Simulation summary

Al1 Ga1 N1 P1 (space group P3m1) by DFT-HSE06 -> cell volume 121.6 Å³, number of formula units Z 2
Mg2GeSiN4 (space group I-4) by DFT-r2SCAN -> conventional cell volume (16 atoms) 178.0 Å³
La1 Nb2 O8 Y1 (space group C2) by DFT-PBE -> unit cell volume (24 atoms) 322.9 Å³, volume per atom 13.46 Å³
Co4 Fe7 Ni3 (space group Pm) by EAM (force field) -> unit cell volume (14 atoms) 159.2 Å³